Simulation summary

1. Cu$_2$VYSi$_4$ (P4mm): PET-MAD-S 1.6 (machine-learned potential) cell volume 120.5 Å³, number of formula units Z 1
2. Ag$_2$Ba (P6/mmm): DFT-PBEsol cell volume (Z = 1) 85.03 Å³
3. Si$_2$H$_2$Cl$_4$ (P2$_1$/c): HSE06+D3 cell volume (Z = 2) 401.7 Å³
4. Ga$_2$AuPt$_4$La (R$\bar{3}$m): DFT (r2SCAN) cell volume (hexagonal axes, Z = 3) 446.1 Å³, volume per atom 18.59 Å³
5. Cd$_3$MgSe$_4$ (P$\bar{4}$3m): LAK cell volume (8 atoms) 235.4 Å³
6. BeCu$_3$LuS$_4$ (Pc): hybrid DFT (HSE06) cell volume 310.3 Å³, number of formula units Z 2
7. antiperovskite SnCa$_3$O: rMS-RPBEl cell volume (5 atoms) 117.8 Å³
8. MoWTa (Fmm2): DFT-PBE cell volume (Z = 4) 199.0 Å³, volume per atom 16.58 Å³
9. Cu$_7$Sb (Fm$\bar{3}$m): r2SCAN-L cell volume 420.1 Å³, number of atoms in the cell 32
10. Mg$_3$HgTe$_2$Se$_2$ (Cmm2): DFT-PBEsol cell volume 480.3 Å³, number of atoms in the cell 16, volume per atom 30.02 Å³
11. wurtzite GaSb (P6$_3$mc): SevenNet-0 (machine-learned potential) cell volume (4 atoms) 120.1 Å³, volume per atom 30.02 Å³
12. Hf$_6$C (P$\bar{3}$1m): r2SCAN+SOC cell volume 140.7 Å³, number of formula units Z 1, volume per atom 20.10 Å³